Computed values

1. KNb2Cl11 in #2: r2SCAN+rVV10 K 3p orbital occupancy per atom 6.0, occupied K 3p band centre relative to the VBM -11.51 eV, Nb 4d orbital occupancy per atom 3.5, Cl 3p orbital occupancy per atom 5.3, occupied Cl 3p band centre relative to the VBM -1.71 eV